Calculated properties

1. BePuF5 in C2/c: r2SCAN enthalpy of formation -3.78 eV/atom